CaMgCd2Te4 (space group I-4) by HSE06 hybrid DFT => calculated band gap 2.5 eV
cubic ordered Cd<sub>0.75</sub>Zn<sub>0.25</sub>Se (space group P-43m), Se-on-Zn antisite defect (Se<sub>Zn</sub>) by r2SCAN+rVV10 with HSE06 band edges (remark: further charges may be stable) => transition level above valence band (+2/+1) 0.19 eV, transition level below conduction band (+2/+1) 1.51 eV, transition level above valence band (+1/0) 0.48 eV, transition level below conduction band (+1/0) 1.22 eV, transition level above valence band (0/-2) 1.55 eV, transition level below conduction band (0/-2) 0.15 eV
β-K2SO4-type Cs2SeO4 (space group Pnma) by HSE06 hybrid DFT => calculated band gap 6.2 eV
trigonal Al<sub>3</sub>AgNi<sub>2</sub> (space group P3m1), (11-20) facet, d<sub>slab</sub> = 6.9 Å by DFT (PBEsol) => work function 4.3 eV
monoclinic BiNdBa<sub>2</sub>O<sub>6</sub> (space group P2<sub>1</sub>/c) by r2SCAN meta-GGA => shear modulus 52 GPa, Young's modulus 136 GPa
orthorhombic PdCo<sub>2</sub>K<sub>2</sub>Se<sub>4</sub> (space group Fmmm) by r2SCAN meta-GGA => mean Bader basin volume (K) 22.4 Å³, mean Bader basin volume (Co) 15.1 Å³, mean Bader basin volume (Pd) 21.4 Å³, mean Bader basin volume (Se) 30.6 Å³
monoclinic WK<sub>2</sub>Br<sub>4</sub>Cl<sub>2</sub> (space group C2/m) by r2SCAN+U+rVV10 shifted to the HSE06 gap => refractive index at 589 nm (at 19° from a) 2.12, refractive index at 589 nm (at 24° from b) 2.20, refractive index at 589 nm (at 54° from c) 2.23
monoclinic Pt<sub>2</sub>TiSe<sub>5</sub>Te (space group Cm) by r2SCAN+D3(BJ) => lowest optical phonon at the zone centre (negative if imaginary) 31.44 cm⁻¹
LuAg5F8 (space group I-4) by r2SCAN shifted to the HSE06 gap => calculated onset above band gap 0.74 eV, onset of direct absorption at 10 per μm 4.98 eV, direct absorption at 589 nm 0.00 per μm, efficiency of an ideal solar cell 0.5 μm thick by direct absorption 3.5 %
tialite (aluminum titanate), O 1s core level by HSE06 hybrid DFT => binding energy from the valence band top 526.94 eV
samarium nickel phosphide SmNi₂P₂ (space group No. 69) by r2SCAN meta-GGA => volume 15 Å³/atom
Y4PSe3 (space group Cmmm) by r2SCAN meta-GGA => interband ε2 (0.5 eV) 28, interband ε2 (0.75 eV) 22, interband ε2 (1 eV) 22, interband ε2 (1.25 eV) 9.9, interband ε2 (1.5 eV) 5.1, interband ε2 (2 eV) 2.7
Ba4ZnSi3 (space group Pmm2) by r2SCAN meta-GGA => formation energy -0.4 eV/atom
TlBC4N4 (space group I41/a) by r2SCAN meta-GGA => electron density of states mass 2.9 m_e, effective density of conduction states at 300 K 1.3e+20 per cm³, distance to the next conduction band 0.00 eV, hole mass 4.2 m_e, hole density of states mass 9.9 m_e, effective density of valence states at 300 K 7.8e+20 per cm³
orthorhombic Nb (niobium) (space group Fddd) by r2SCAN meta-GGA => wavelength (dip in reflectance) 430 nm, reflectance (dip in reflectance) 57 %
Ca4Nb2O9 (space group P21/c), Sm on Ca's site, site 4e at 0.29 0.5 0.77, in the growth that favours it most by r2SCAN with HSE06 band edges (remark: further charges may be stable) => formation energy with Fermi level at valence band top (charge +1) -4.09 eV, formation energy with Fermi level at valence band top (charge 0) 0.26 eV
orthorhombic Ba<sub>2</sub>OS (space group Cmc2<sub>1</sub>) by r2SCAN+rVV10 => mean Bader charge (Ba) 1.45 e, mean Bader charge (O) -1.47 e, mean Bader charge (S) -1.44 e
orthorhombic Zr<sub>2</sub>O<sub>3</sub> (zirconium sesquioxide) (space group Pnma) by r2SCAN meta-GGA => bulk modulus 227 GPa
amorphous Cu50Mo50 by r2SCAN meta-GGA (remark: a learned potential made the glass; the alloy has partly unmixed; some cells are partly ordered) => harmonic heat capacity (500 K) 0.306 J/(g K), harmonic heat capacity (600 K) 0.308 J/(g K)
IrTaO4 (space group I41md) by DFT (PBEsol) => bulk modulus 267 GPa
triclinic Ag<sub>3</sub>MnP<sub>2</sub>O<sub>8</sub> (space group P-1) by HSE06 hybrid DFT => calculated band gap 2.7 eV
orthorhombic GaCo<sub>2</sub>Tm<sub>6</sub> (space group Immm) by r2SCAN meta-GGA => elastic constant (C11) 115 GPa, elastic constant (C12) 39.0 GPa, elastic constant (C13) 42.7 GPa, elastic constant (C22) 109 GPa, elastic constant (C23) 33.5 GPa, elastic constant (C33) 113 GPa
MnNi5Te (space group P4/mmm) by r2SCAN meta-GGA (remark: metallic, and in good metals electrons carry most of the heat) => bulk over shear modulus 2.18, longitudinal sound speed 5.13 km/s, transverse sound speed 2.74 km/s, mean sound speed 3.06 km/s, Debye temperature 385 K, minimum lattice thermal conductivity 1.1 W/(m K)
monoclinic C<sub>11</sub>H<sub>6</sub>N<sub>2</sub>O (space group P2<sub>1</sub>/c) by r2SCAN+rVV10 => distance to the next valence band 0.00 eV